Compound & Space group & Theory & Result \\
\hline
InLu$_{3}$S$_{6}$ & Fdd2 & DFT-r2SCAN & unit-cell volume 1907 Å³; number of atoms in the cell 80 \\
SnGe$_{3}$O$_{4}$ & Pm & rev-vdW-DF2 & unit-cell volume 133.8 Å³; number of formula units Z 1 \\
MgBiF$_{6}$ & R-3 & DFT-r2SCAN & unit-cell volume (hexagonal axes) 342.0 Å³; number of atoms in the cell 24 \\
PbTiO3 & Amm2 & AM05 & volume of the unit cell 123.9 Å³; number of atoms in the cell 10 \\
Sn & Pm-3m & WC & unit cell volume 27.95 Å³; number of atoms in the cell 1 \\
Zr2CSb & P63/mmc & r2SCAN+SOC & unit cell volume (Z = 2) 144.3 Å³ \\
BiIn$_{4}$Sb$_{3}$S$_{4}$ & P1 & rVV10 & unit cell volume 364.5 Å³; number of formula units Z 1 \\
Bi2Te2O7 & C2/m & r2SCAN+rVV10 & unit cell volume (Z = 2) 354.7 Å³ \\
Pt$_{4}$Nb & I4/m & SevenNet-l3i5 (machine-learned potential) & unit cell volume (10 atoms) 159.5 Å³ \\
SnZn$_{5}$Ca$_{6}$ & Immm & DFT-PBEsol & cell volume (24 atoms) 581.0 Å³ \\
samarium metal & P6$_{3}$/mmc & DFT-PBE & unit cell volume (2 atoms) 77.23 Å³ \\
MnRbF$_{4}$ & P2$_{1}$/c & r2SCAN+U & volume of the conventional unit cell (12 atoms) 185.8 Å³ \\
Sn$_{3}$GaPt$_{12}$ & P4/mmm & DFT-r2SCAN & conventional cell volume 255.4 Å³; number of formula units Z 1; volume per atom 15.96 Å³ \\
ZrSiN$_{2}$O & Cc & DFT-r2SCAN & unit cell volume (20 atoms) 307.8 Å³ \\
CuLa$_{2}$SbS$_{5}$ & Ima2 & DFT-r2SCAN & conventional cell volume 779.8 Å³; number of atoms in the cell 36 \\
CuAu-ordered Ga$_{2}$PAs & P-4m2 & DFT-PBEsol & cell volume V (4 atoms) 85.32 Å³; volume per atom 21.33 Å³ \\